Simulation summary

According to PET-OMAD-S (machine-learned potential), orthorhombic HfZrNbN3 (Imm2) has a unit cell volume (12 atoms) of 134.7 Å³.